Simulation summary

crystal, space group, theory, largest longitudinal e [C/m²], largest longitudinal d [pC/N], largest shear d [pC/N], size of hydrostatic d [pC/N], largest longitudinal g [mV m/N], largest thickness coupling k2 [%]
Ca2MgP2, Cmc21, r2SCAN, 0.39, 8.5, 13.1, 2.7, 63.4, 1.6